formula; space group; method; remark; result
CdHgZn4Te6; P3m1; LDA; doubtful: it includes the strain energy of another functional's geometry; ΔH_f -0.30 eV/atom
marcasite-type FeP2; Pnnm; r2SCAN; -; net magnetization 0.00 μB/atom